First-principles data

| Formula | Symmetry | System | Method | Remark | Result | measured |
|---|---|---|---|---|---|---|
| BiPaO4 | P4/mmm | - | r2SCAN, harmonic | - | first phonon band gap edge ratio from r2SCAN (upper/lower, 1 when there is no gap) 1.02; zero-point energy (ZPE) calculated with r2SCAN 51.7 meV per atom; vibrational entropy S_vib at 298 K (r2SCAN) 153.0 J/(mol K) | - |
| CaIrH3 | Pm-3m | element: Ir | r2SCAN, harmonic, at constant volume | - | molar heat capacity at constant volume at 298 K (harmonic, r²SCAN) 68.0 J/(mol K) | - |
| rock salt cesium hydride (CsH) | Fm-3m | - | LDA | doubtful | coefficient of linear expansion at 300 K averaged over the three principal axes 22.66 ppm/K; mean Gruneisen parameter ⟨γ⟩ (300 K) 0.718; Cp(300 K) 39.24 J/(mol K); standard entropy at 298.15 K 70.60 J/(mol K) | heat capacity 40.6 J/(mol K) (298 K) |
| 3R-CuRhO2 | - | - | PBEsol, harmonic, at constant volume | - | vibrational heat capacity at 298 K from PBEsol harmonic phonon calculations 74.4 J/(mol K) | - |